Calculations on interstitial O in Ag2CdSiS4 in Pmn21 with r²SCAN, against HSE06's band edges yield an acceptor transition level relative to the valence band maximum of 1.80 eV and an ionization energy of the deepest defect level, measured from the nearer band edge of 0.40 eV.